First-principles data

r2SCAN+rVV10 predicts that triclinic C12H20AuF6N4Sb (P-1) has a hole mass (at 17° from the normal to the ac plane) of 1.7 m_e and a hole mass (at 17° from a) of 8.7 m_e.
r2SCAN predicts that orthorhombic Be2SrSi2O7 (Pmn2_1) has a hole mass (along c) of 2.8 m_e, a hole mass (along a) of 3.8 m_e and a hole mass (along b) of 8.6 m_e.
r2SCAN+rVV10 predicts that monoclinic CdCaRbCl5 (C2/c) has a hole mass (at 8° from [101]) of 3.1 m_e, a hole mass (along b) of 15 m_e and a hole mass (at 13° from [10−1]) of 18 m_e.